Computed values

crystal  symmetry  system  theory  formation energy for E$_F$ in the middle of the band gap [eV]
Sr4SbAsO  I4mm  La on Sr's site, site 4b at 0 0.5 0.16, in the growth that favours it most  r2SCAN+rVV10 with HSE06 band edges  -0.37
orthorhombic Zn$_2$SnSiN$_4$  Pmn2$_1$  H$_{\mathrm{i}}$ center, at the chemical potential limit most favorable to the defect  r2SCAN with HSE06 band edges  0.87